Calculated properties

When ScInAl2O6 [R3] is calculated with PBEsol, the static dielectric constant κ is 14.
When cubic Li₂S is calculated with revPBE, the wavenumber of the lowest-lying optical phonon at the Brillouin zone centre (negative if imaginary) is 317.8 cm⁻¹.